crystal & space group & system & method & remark & result & expt. \\
\hline
Cu2HgSnTe3S & Cm & neutral tellurium vacancy, 4b position, fractional coordinates (0.13, 0.25, 0.77), tellurium-rich conditions & r2SCAN+rVV10 & - & unrelaxed E_form 2.57 eV; change in total magnetization 0.0 μB & - \\
Ta6NiSn2 & P-62m & - & r²SCAN & metallic, and in good metals electrons carry most of the heat & B/G 2.58; compressional wave velocity 4.46 km/s; transverse wave speed cT 2.25 km/s; Debye-averaged speed of sound 2.53 km/s; Debye temperature (ΘD) 287 K; lower limit of lattice thermal conductivity 0.73 W/(m·K) & - \\
SnBr2I2 & C2/c & - & r²SCAN & doubtful: it includes the strain energy of another functional's geometry & enthalpy of formation -0.77 eV per atom & - \\
SrLaZn4 & Imm2 & - & r²SCAN & - & Fermi-level DOS projected onto Sr 4d orbitals (per eV per Sr atom) 0.91; Fermi-level DOS projected onto La 5d orbitals (per eV per La atom) 1.54; Fermi-level DOS projected onto La 4f orbitals (per eV per La atom) 0.19; Fermi-level DOS projected onto Zn 3d orbitals (per eV per Zn atom) 0.008 & - \\
Na2MnNpSe4 & P2/m & - & HSE & - & calculated bandgap energy 1.60 eV & - \\
Y8As4Se3 & C2/m & - & r2SCAN+rVV10 & - & cell volume per atom 25.2 Å³/atom & - \\
Ag3Ga3SiSe8 & P-4 & holes & r2SCAN+SOC & - & peak relaxation-time-normalized power factor at 300 K 15 ×10¹⁰ W/(m K² s); peak relaxation-time-normalized power factor at 600 K 23 ×10¹⁰ W/(m K² s); peak relaxation-time-normalized power factor at 900 K 25 ×10¹⁰ W/(m K² s) & - \\
KV2(PO4)3 & Cc & - & r2SCAN+U & - & total magnetic moment per atom 0.11 μB/atom & - \\
monoclinic ZnAs2 & - & - & r²SCAN & - & Fröhlich effective mass for holes 0.40 m0; Fröhlich effective mass for electrons 0.15 m0 & - \\
Zr3CBi & Cmmm & - & r²SCAN & - & Fermi-level DOS projected onto Zr 4d orbitals (per eV per Zr atom) 0.87; Fermi-level DOS projected onto C 2p orbitals (per eV per C atom) 0.082; Fermi-level DOS projected onto Bi 6s orbitals (per eV per Bi atom) 0.012; Fermi-level DOS projected onto Bi 6p orbitals (per eV per Bi atom) 0.23 & - \\
Rb2NpO4 & I4/mmm & - & r2SCAN+rVV10 & - & enthalpy of formation -2.74 eV per atom & - \\
rhombohedral AgBiSe2 & R-3m & - & r²SCAN & - & energy above the convex hull 0.0 meV/atom; cohesive energy Ec 2.87 eV per atom; ρ 7.93 g cm⁻³; heat of formation with spin-orbit effects included -0.258 eV per atom & AgBiSe2 (P-3m1): density = 7.95 g/cm³ (300 K, X-ray density), formation enthalpy = -94.1 kJ/mol, or -0.244 eV/atom (298 K, EMF) \\
Tl2FeSnF6 & Pmmn & - & r2SCAN+U & - & Sn 5s orbital occupancy per atom 1.6; occupied Sn 5s band center relative to the valence band maximum -4.70 eV; Sn 5p orbital occupancy per atom 0.9; occupied Sn 5p band center relative to the valence band maximum -5.06 eV; F 2p orbital occupancy per atom 5.7; occupied F 2p band center relative to the valence band maximum -5.14 eV & - \\
L12 Pt3Ag & - & at T = 300 K & r²SCAN & - & cubic anharmonic force as a percentage of the harmonic force at classical thermal displacements 16; 4ph percentage of the scattering rate of heat-carrying modes 9; coherence contribution to lattice thermal conductivity in percent 3 & - \\
Ca2ZnAl7 & P-4m2 & - & r²SCAN & - & cell volume per atom 20.6 Å³/atom & - \\
Zr3SiO8 & I-42m & (1 0 1) surface plane, O-terminated, with Zr and O beneath, from the bulk band edges & r²SCAN & - & surface ionization potential (IP) 6.47 eV & - \\
PbGe2H6 & C2/m & - & HSE03 & - & calculated Eg (direct) 0.850 eV & - \\
Cs3Cu2I5 & Pnma & - & revPBE & it relaxed far from the starting structure & enthalpy of formation -1.02 eV per atom & - \\
CuMnSnSe4 & Imma & - & r²SCAN & - & local magnetic moment on Cu -0.09 μB; local magnetic moment on Mn 4.00 μB & - \\
MgAl2GeSe2 & I-4m2 & - & r2SCAN+rVV10 & - & bulk modulus B0 59 GPa & - \\
Er2Mn2C3 & C2/m & - & r²SCAN & - & bulk modulus B0 142 GPa & - \\
LaAl7 & Fm-3m & - & r²SCAN & - & real permittivity ε′ at 633 nm -14; Im(ε) at 633 nm 33 & - \\
Ba3FeSn2O9 & P-3m1 & - & r²SCAN & - & Curie temperature TC 266 K; mean-field critical temperature 426 K; θCW 426 K; bandwidth of the spin-wave dispersion 84 meV & - \\
TiW & P21/m & - & r²SCAN & - & elastic constant C44 79.0 GPa; elastic constant C55 68.8 GPa; elastic constant C66 82.1 GPa; elastic constant C15 9.3 GPa; elastic constant C25 -2.3 GPa; elastic constant C35 -8.8 GPa & - \\